HSE06 run on Pd4In3 in R-3 finished: calculated band-gap energy = 0.00 eV
r2SCAN run on GeV2O6(0 0 1) surface in P-1, top layer O, then V finished: surface energy γ = 0.64 J m⁻²
HSE06 + spin-orbit coupling run on junction between In0.4375Ga0.5625As0.1875P0.8125 and In0.5625Ga0.4375As0.0625P0.9375 on GaAs(001) finished: conduction band offset Ec(second layer) − Ec(first layer) = -0.0275 eV, valence band offset Ev(first layer) − Ev(second layer) = 0.0534 eV, calculated band gap of the first layer = 1.74 eV, calculated band gap of the second layer = 1.77 eV
r2SCAN+D4 run on BiSb2Te3 in P-3m1 finished: density = 6.89 g cm⁻³, energy above the convex hull of competing phases = 8 meV per atom, total DOS at the Fermi energy = 0.02 per eV per atom
r2SCAN run on MnNi2In3 in P4/mmm, at 1.5 GPa finished: mean atomic volume = 15.9 Å³/atom
r2SCAN+rVV10 shifted to the HSE06 gap run on CaZrCl6 in P-31c finished: absorption threshold for vertical transitions at α = 1 μm⁻¹ = 4.92 eV, calculated absorption onset relative to the band gap = 0.07 eV, absorption threshold for vertical transitions at α = 10 μm⁻¹ = 4.96 eV, direct absorption coefficient at 589 nm = 0.00 per μm, ideal solar conversion efficiency of a 0.5 micron thick PV cell without phonon-assisted absorption = 0.0 %
r2SCAN run on ordered In0.6Al0.4P in I-4m2 (remark: without LO-TO splitting) finished: highest phonon wavenumber at q = 0 (without LO–TO splitting) = 430 cm-1
r2SCAN+rVV10 run on Sn5O6 in P21/c, (210) surface finished: surface energy γ = 0.64 J m⁻²
r2SCAN run on TiCoP in Pnma finished: per cent change in a-axis length for a unit-cell volume change of 1 per cent = 0.35, percentage b-axis strain at 1% volumetric strain = 0.33, axial strain εc (%) at a volume strain of 1% = 0.32
r2SCAN shifted to the HSE06 gap run on Rb3Pb2PaO6 in P-3m1 finished: refractive index extrapolated to infinite wavelength = 2.01, ε∞ = 4.02, n at 589 nm = 2.08, birefringence Δn at long wavelengths = 0.037, optical birefringence at 589 nm = 0.053, Abbe no. = 17
r2SCAN+rVV10 run on ML MoTe2 contacted by HfSiS finished: energy per unit area to separate the interface into unrelaxed slabs = 0.307 J m⁻², interlayer distance = 3.51 Å, work function Φ of the contact = 4.73 eV, vacuum level change (sheet-covered minus bare surface) = -0.0175 eV
r2SCAN run on BiPtRhIrO6 in C2 finished: formation energy from the elements = -0.67 eV atom⁻¹
r2SCAN+U run on NaPuO(PO4) in C2/c finished: volume magnetization μ0M = 0.40 T
HSE06 run on K2NiF4-type Rb2ZnF4 finished: calculated band-gap energy = 6.66 eV
HSE06 + spin-orbit coupling run on BiAsSe3 in R3m, electrons finished: 600 K Seebeck coefficient when doped to 1e+18 carriers per cubic centimeter = -359 uV/K, 600 K Seebeck coefficient when doped to 1e+19 carriers per cubic centimeter = -212 uV/K, 600 K Seebeck coefficient when doped to 1e+20 carriers per cubic centimeter = -101 uV/K
r2SCAN+rVV10 run on CsPbI2Br in I4/mcm finished: calculated band-gap energy = 1.92 eV
r2SCAN run on MgTi3Zn4 in Pmmm finished: electronic DOS at the Fermi energy = 0.37 per eV per atom
PBEsol run on Cu5In in C2/m, +1.5% biaxial strain in the (001) plane (remark: without LO-TO splitting) finished: highest phonon wavenumber at q = 0 (without LO–TO splitting) = 237 cm-1
r2SCAN shifted to the HSE06 gap run on Sr3CrN4 in Pmn2_1 finished: calculated absorption onset relative to the band gap = 0.22 eV, absorption threshold for vertical transitions at α = 10 μm⁻¹ = 2.96 eV, direct absorption coefficient at 589 nm = 0.00 per μm, ideal solar conversion efficiency of a 0.5 micron thick PV cell without phonon-assisted absorption = 8.4 %
PET-MAD-S 1.6 (machine-learned potential) run on Pt7Sn in Fm-3m finished: lowest zone-centre optic mode frequency (negative when imaginary) = 44.68 cm-1
r2SCAN+U run on Mn(AsF6)2 in I-42d finished: Néel temperature TN = 0.42 K, TMF = 0.58 K, paramagnetic Curie temperature θp = -0.22 K, magnon bandwidth = 0.079 meV, spin-wave velocity along the fastest direction = 0.028 km s⁻¹
r2SCAN+rVV10 run on amorphous Y83Si17 oxynitride with 43% N (remark: a learned potential made the glass; this method failed its lab check; its conductivities tend to be low) finished: thermal conductivity (Allen-Feldman, 300 K) = 0.855 W/m-K, thermal diffusivity at room temperature = 0.391 mm²/s
r2SCAN run on IrPtSn2 in Pmma finished: lightness (L*) = 78, CIE a* = -1, b* = 4, CIELAB chroma C* = 4
r2SCAN+rVV10 run on Rb2MgTiS4 in I-4 finished: ΔE(VB1–VB2) = 0.00 eV